Crystal; Symmetry; Case; Method; Result
La3Ce2ThP6; C2/m, No. 12; -; r²SCAN+rVV10; V/N 27 A^3/atom
KAg2InCl6; R3, No. 146; -; r²SCAN+rVV10; "conduction-band density-of-states effective mass 0.43 m_e; CB effective density of states at 300 K 7.2e+18 cm^-3; E_CB2 − E_CB1 1.74 eV; valence-band hole effective mass 2.4 m_e; m*_DOS,h 9.7 m_e; Nv at 300 K 7.6e+20 cm^-3"
Zn2Pt3O8; C2/m, No. 12; conduction electrons; r²SCAN + spin-orbit coupling; "maximum PF/τ at 300 K 20 ×10¹⁰ W/(m K² s); maximum PF/τ at 600 K 41 ×10¹⁰ W/(m K² s); maximum PF/τ at 900 K 50 ×10¹⁰ W/(m K² s)"
BiInO3; Pnma; -; HSE; "computed min. direct gap 3.81 eV; computed electronic band gap Eg with SOC included 3.38 eV; computed min. direct gap (incl. SOC) 3.50 eV"